Calculations on Pna21 ZnGeN2(100) on Pna21 MgSiN2(100) with r2SCAN+rVV10 yield a work of separation of 4.42 J/m², a shortest nearest-neighbor distance across the interface of 1.76 Å and an interfacial dipole of 0.873 eV.
With PET-OMat-S (machine-learned potential), we obtain for tetragonal Cr$_2$Pt$_3$ [I4/mmm] a minimum optical phonon frequency ω$_{min}$ at the Γ point (imaginary modes negative) of 69.31 1/cm.
With r2SCAN with HSE06 band edges, we obtain for a $\mathrm{O_{i}}$ center in orthorhombic MgSn$_2$O$_3$ [Pnma] (in the growth environment that most promotes this defect) (remark: further charges may be stable) a formation energy at the VBM for charge state 0 of 0.87 eV and a formation energy at the VBM for charge state -2 of 3.29 eV.
With r2SCAN+U+rVV10, we obtain for monoclinic MgMnBr$_4$ [P2/m] a number of 3d electrons per manganese atom in filled states of 5.2, a Mn 3d-band center vs. VBM (occupied states) of -3.19 eV, a number of 4p electrons per bromine atom in filled states of 5.6 and a Br 4p-band center vs. VBM (occupied states) of -2.17 eV.
Calculations on TiMo2 [Cmmm] with EAM (force field) yield a minimum optical phonon frequency ω$_{min}$ at the Γ point (imaginary modes negative) of 127.3 1/cm.
With HSE06, we obtain for monoclinic WO3 [P21/c] (remark: doubtful) a hole effective mass m$_h$* harmonically averaged over directions of 1.695 m_e.
Calculations on a $\mathrm{F_{S}}$ center in orthorhombic AuAsS [Pca2$_1$] (in the growth environment that most promotes this defect) with r2SCAN+rVV10 with HSE06 band edges yield a formation energy at the VBM for charge state +1 of 1.45 eV, a formation energy at the VBM for charge state 0 of 2.05 eV, a formation energy at the VBM for charge state -1 of 2.38 eV, a formation energy at the VBM for charge state -2 of 3.23 eV and a formation energy at the VBM for charge state -3 of 4.28 eV.
With HSE06 with spin–orbit coupling, we obtain for free carriers (electrons) in beta-cadmium(II) oxalate a 900 K Seebeck coefficient when doped to 1e+18 carriers per cubic centimeter of -846 μV K⁻¹, a 900 K Seebeck coefficient when doped to 1e+19 carriers per cubic centimeter of -647 μV K⁻¹, a 900 K Seebeck coefficient when doped to 1e+20 carriers per cubic centimeter of -449 μV K⁻¹ and a 900 K Seebeck coefficient when doped to 1e+21 carriers per cubic centimeter of -250 μV K⁻¹.
Calculations on triclinic La$_8$RuAg$_2$N [P$\bar{1}$] with r²SCAN yield a plasma energy of 1.89 eV, a r.m.s. Fermi speed of 2.08 ×10⁵ m/s, a ρλ of 30.6 ×10⁻¹⁶ Ω m², a smallest principal plasma frequency of 1.69 eV, a ħω_p (max) of 2.09 eV and a resistivity × MFP along the best axis of 25.9 ×10⁻¹⁶ Ω m².
With r²SCAN, we obtain for Na2MnPuS4 [P2/m] a formation energy relative to the convex hull of 28 meV/atom, an atomization energy per atom of 4.08 eV/atom, a density of 4.61 g/cc and a formation energy with SOC of -1.534 eV/atom.
Calculations on the (100) surface plane of orthorhombic Sr$_2$GaAsSe$_5$ [Cmc2$_1$] (Sr$_2$GaAsSe$_5$-terminated, with Sr$_2$GaAsSe$_5$ beneath, from the bulk band edges) with r2SCAN+rVV10 yield a conduction band minimum below the vacuum level of 3.4 eV.
Calculations on tetragonal Fr$_5$PdO$_2$Se [P4/mmm] with r2SCAN+rVV10 yield a palladium site moment of 0.40 μB and an oxygen site moment of 0.26 μB.
With r2SCAN with spin–orbit coupling, we obtain for hole-type charge carriers in rhombohedral BaAl$_2$O(BO$_3$)$_2$ [R32] (remark: The holes are so heavy that they may hop rather than move in bands, which the calculation assumes) a 300 K Seebeck coefficient when doped to 1e+18 carriers per cubic centimeter of 801 μV K⁻¹, a 300 K Seebeck coefficient when doped to 1e+19 carriers per cubic centimeter of 602 μV K⁻¹, a 300 K Seebeck coefficient when doped to 1e+20 carriers per cubic centimeter of 404 μV K⁻¹ and a 300 K Seebeck coefficient when doped to 1e+21 carriers per cubic centimeter of 203 μV K⁻¹.
Calculations on trigonal YNb$_2$C$_3$ [P$\bar{3}$m1] with r²SCAN yield an incompressibility of 241 GPa.
Calculations on tetragonal Li$_2$NpPuF$_8$ [I$\bar{4}$] with HSE06 yield a computed smallest direct band-gap energy E$_g$,dir of 3.70 eV.
Calculations on trigonal Ba$_2$SrZr$_2$PbO$_9$ [P$\bar{3}$m1] with GGA-PBEsol yield a hole effective mass m$_h$* harmonically averaged over directions of 1.204 m_e.